According to r²SCAN with HSE06's shift, amorphous Si₆₉H₂₀N₁₁ (2.355 g/cm3) (remark: a learned potential made the glass; this method failed a lab check: refractive index) has a refractive index at 633 nm of 3.724.
According to r²SCAN with HSE06's shift, amorphous (ZnO)₀.₈₇(Ga₂O₃)₀.₁₃ (remark: a learned potential made the glass) has a refractive index at 633 nm of 1.991.
According to r²SCAN with HSE06's shift, amorphous Si₅₄N₃₆H₁₀ (2.268 g/cm3) (remark: a learned potential made the glass; this method failed a lab check: refractive index) has a refractive index at 633 nm of 2.806.
At the r²SCAN with HSE06's shift level, amorphous Si₄₄C₅₆ (at.%, 2.299 g/cm3) (remark: a learned potential made the glass; this method failed a lab check: refractive index) shows a refractive index at 633 nm of 2.811.
According to r²SCAN with HSE06's shift, amorphous B₇₈H₂₂ (2.230 g/cm3) (remark: a learned potential made the glass; this method failed a lab check: refractive index) has a refractive index at 633 nm of 3.325.
At the r²SCAN with HSE06's shift level, amorphous Al₀.₅₅La₀.₃₁Si₀.₁₄O₁.₂₂₁N₀.₂₃₃ (remark: a learned potential made the glass) shows a refractive index at 633 nm of 1.870.
At the r²SCAN with HSE06's shift level, amorphous (In₂O₃)₀.₃₄₉(Ga₂O₃)₀.₂₃₈(ZrO₂)₀.₄₁₃ (remark: a learned potential made the glass) shows a refractive index at 633 nm of 2.056.